Simulation summary

Within DFT-r2SCAN, CaPtGa (Pnma) is found to have a main component Vzz of the EFG tensor at Ca of 1.28 ×10²¹ V/m², an EFG asymmetry parameter η at the Ca site of 0.03, a magnitude of e²qQ/h at the Ca site of 1.27 MHz, a highest ν_NQR(Ca) of 0.272 MHz, a main component Vzz of the EFG tensor at Ga of 3.62 ×10²¹ V/m² and an EFG asymmetry parameter η at the Ga site of 0.64.

Within DFT-r2SCAN, NiRh4Ir5 (P4/mmm) is found to have a main component Vzz of the EFG tensor at Ni of 2.60 ×10²¹ V/m², an EFG asymmetry parameter η at the Ni site of 0.00, a magnitude of e²qQ/h at the Ni site of 10.2 MHz and a highest ν_NQR(Ni) of 5.10 MHz.

Li2PtH6 (Fm-3m) was studied in DFT-r2SCAN, where its main component Vzz of the EFG tensor at Li equals 0.00 ×10²¹ V/m², its main component Vzz of the EFG tensor at Pt equals 0.00 ×10²¹ V/m², its main component Vzz of the EFG tensor at H equals 1.28 ×10²¹ V/m², its EFG asymmetry parameter η at the H site equals 0.00, its magnitude of e²qQ/h at the H site equals 0.089 MHz and its highest ν_NQR(H) equals 0.067 MHz.

SrPt2InGe (P21/m) was studied in DFT-r2SCAN, where its main component Vzz of the EFG tensor at Sr equals 2.79 ×10²¹ V/m², its EFG asymmetry parameter η at the Sr site equals 0.42, its magnitude of e²qQ/h at the Sr site equals 20.6 MHz, its highest ν_NQR(Sr) equals 3.38 MHz, its main component Vzz of the EFG tensor at In equals -3.53 ×10²¹ V/m² and its EFG asymmetry parameter η at the In site equals 0.46.

Ca2Tl2N (P-3m1) was studied in DFT-r2SCAN, where its main component Vzz of the EFG tensor at Ca equals 1.63 ×10²¹ V/m², its EFG asymmetry parameter η at the Ca site equals 0.00, its magnitude of e²qQ/h at the Ca site equals 1.61 MHz, its highest ν_NQR(Ca) equals 0.345 MHz, its main component Vzz of the EFG tensor at Tl equals -26.6 ×10²¹ V/m² and its EFG asymmetry parameter η at the Tl site equals 0.00.

Within DFT-r2SCAN, GaCr3VSe8 (R3m) is found to have a main component Vzz of the EFG tensor at Ga of 0.05 ×10²¹ V/m², an EFG asymmetry parameter η at the Ga site of 0.00, a magnitude of e²qQ/h at the Ga site of 0.188 MHz, a highest ν_NQR(Ga) of 0.094 MHz, a main component Vzz of the EFG tensor at Cr of -0.93 ×10²¹ V/m² and an EFG asymmetry parameter η at the Cr site of 0.86.

Within r2SCAN+U, BiNiIrO6 (P42nm) is found to have a main component Vzz of the EFG tensor at Bi of 19.3 ×10²¹ V/m², an EFG asymmetry parameter η at the Bi site of 0.20, a magnitude of e²qQ/h at the Bi site of 197 MHz, a highest ν_NQR(Bi) of 32.7 MHz and a main component Vzz of the EFG tensor at Ni of -1.00 ×10²¹ V/m².

Y3Cu2B2N3 (I4/mmm) was studied in DFT-r2SCAN, where its main component Vzz of the EFG tensor at Cu equals -2.26 ×10²¹ V/m², its EFG asymmetry parameter η at the Cu site equals 0.00, its magnitude of e²qQ/h at the Cu site equals 12.0 MHz, its highest ν_NQR(Cu) equals 6.01 MHz, its main component Vzz of the EFG tensor at B equals -1.66 ×10²¹ V/m² and its EFG asymmetry parameter η at the B site equals 0.00.

Ti6Pt5Cu (C2/m) was studied in DFT-r2SCAN, where its main component Vzz of the EFG tensor at Cu equals 0.50 ×10²¹ V/m², its EFG asymmetry parameter η at the Cu site equals 0.45, its magnitude of e²qQ/h at the Cu site equals 2.65 MHz and its highest ν_NQR(Cu) equals 1.37 MHz.

La2CdCl8 (C2/m) was studied in r2SCAN+rVV10, where its main component Vzz of the EFG tensor at La equals -8.04 ×10²¹ V/m², its EFG asymmetry parameter η at the La site equals 0.46, its magnitude of e²qQ/h at the La site equals 40.0 MHz, its highest ν_NQR(La) equals 8.40 MHz, its main component Vzz of the EFG tensor at Cd equals 4.76 ×10²¹ V/m² and its EFG asymmetry parameter η at the Cd site equals 0.55.

Within r2SCAN+rVV10, BiAsS3 (Pnma) is found to have a main component Vzz of the EFG tensor at Bi of -17.8 ×10²¹ V/m², an EFG asymmetry parameter η at the Bi site of 0.36, a magnitude of e²qQ/h at the Bi site of 181 MHz, a highest ν_NQR(Bi) of 29.9 MHz, a main component Vzz of the EFG tensor at As of -8.77 ×10²¹ V/m² and an EFG asymmetry parameter η at the As site of 0.18.

Within DFT-r2SCAN, Nb4C2SbAs (P-6m2) is found to have a main component Vzz of the EFG tensor at C of 0.27 ×10²¹ V/m², an EFG asymmetry parameter η at the C site of 0.00, a main component Vzz of the EFG tensor at Sb of -16.6 ×10²¹ V/m², an EFG asymmetry parameter η at the Sb site of 0.00, a magnitude of e²qQ/h at the Sb site of 218 MHz and a highest ν_NQR(Sb) of 65.4 MHz.

Within DFT-r2SCAN, Pd3Pt2Zn (Cmmm) is found to have a main component Vzz of the EFG tensor at Zn of -0.70 ×10²¹ V/m², an EFG asymmetry parameter η at the Zn site of 0.36, a magnitude of e²qQ/h at the Zn site of 2.08 MHz and a highest ν_NQR(Zn) of 0.608 MHz.

PdAs2 (Pa-3) was studied in DFT-r2SCAN, where its main component Vzz of the EFG tensor at As equals 5.39 ×10²¹ V/m², its EFG asymmetry parameter η at the As site equals 0.00, its magnitude of e²qQ/h at the As site equals 40.5 MHz and its highest ν_NQR(As) equals 20.3 MHz.

FeI2Br (Imm2) was studied in r2SCAN+U+rVV10, where its main component Vzz of the EFG tensor at Br equals 23.2 ×10²¹ V/m², its EFG asymmetry parameter η at the Br site equals 0.11, its magnitude of e²qQ/h at the Br site equals 173 MHz and its highest ν_NQR(Br) equals 86.7 MHz.

LaIrSi2 (R-3m) was studied in DFT-r2SCAN, where its main component Vzz of the EFG tensor at La equals 1.51 ×10²¹ V/m², its EFG asymmetry parameter η at the La site equals 0.00, its magnitude of e²qQ/h at the La site equals 7.54 MHz, its highest ν_NQR(La) equals 1.62 MHz, its main component Vzz of the EFG tensor at Si equals 1.45 ×10²¹ V/m² and its EFG asymmetry parameter η at the Si site equals 0.00.

SrPdPtIn2 (P4/nmm) was studied in DFT-r2SCAN, where its main component Vzz of the EFG tensor at Sr equals 1.36 ×10²¹ V/m², its EFG asymmetry parameter η at the Sr site equals 0.00, its magnitude of e²qQ/h at the Sr site equals 10.0 MHz, its highest ν_NQR(Sr) equals 1.67 MHz, its main component Vzz of the EFG tensor at Pd equals 6.85 ×10²¹ V/m² and its EFG asymmetry parameter η at the Pd site equals 0.00.

Pt5Zn2Ge (Pbam) was studied in DFT-r2SCAN, where its main component Vzz of the EFG tensor at Zn equals 2.82 ×10²¹ V/m², its EFG asymmetry parameter η at the Zn site equals 0.22, its magnitude of e²qQ/h at the Zn site equals 8.32 MHz, its highest ν_NQR(Zn) equals 2.47 MHz, its main component Vzz of the EFG tensor at Ge equals 8.75 ×10²¹ V/m² and its EFG asymmetry parameter η at the Ge site equals 0.31.

Within DFT-r2SCAN, Sr2CoGaN (P4/mmm) is found to have a main component Vzz of the EFG tensor at N of -2.93 ×10²¹ V/m², an EFG asymmetry parameter η at the N site of 0.00, a magnitude of e²qQ/h at the N site of 1.45 MHz and a highest ν_NQR(N) of 1.08 MHz.

YSc5 (R32) was studied in DFT-r2SCAN, where its main component Vzz of the EFG tensor at Y equals 0.04 ×10²¹ V/m².

Within r2SCAN+rVV10, Cs2SeI (I4/mmm) is found to have a main component Vzz of the EFG tensor at I of -7.04 ×10²¹ V/m², an EFG asymmetry parameter η at the I site of 0.00, a magnitude of e²qQ/h at the I site of 117 MHz and a highest ν_NQR(I) of 35.1 MHz.

Ba2AgZn6Ga (C2/m) was studied in DFT-r2SCAN, where its main component Vzz of the EFG tensor at Ba equals -6.77 ×10²¹ V/m², its EFG asymmetry parameter η at the Ba site equals 0.23, its magnitude of e²qQ/h at the Ba site equals 38.6 MHz, its highest ν_NQR(Ba) equals 19.5 MHz, its main component Vzz of the EFG tensor at Ag equals -8.10 ×10²¹ V/m² and its EFG asymmetry parameter η at the Ag site equals 0.62.

Y2Co2Sn (Cmmm) was studied in DFT-r2SCAN, where its main component Vzz of the EFG tensor at Y equals -2.28 ×10²¹ V/m², its EFG asymmetry parameter η at the Y site equals 0.28, its main component Vzz of the EFG tensor at Co equals -3.19 ×10²¹ V/m², its EFG asymmetry parameter η at the Co site equals 0.61, its magnitude of e²qQ/h at the Co site equals 32.4 MHz and its highest ν_NQR(Co) equals 6.67 MHz.

TlTiSnCl6 (C2/c) was studied in r2SCAN+U+rVV10, where its main component Vzz of the EFG tensor at Sn equals -6.01 ×10²¹ V/m² and its EFG asymmetry parameter η at the Sn site equals 0.93.